Within DFT (PBEsol), La₂O₂Te (space group I4/mmm, tetragonal) is found to have a standard entropy at 298.15 K of 155.10 J/(mol K).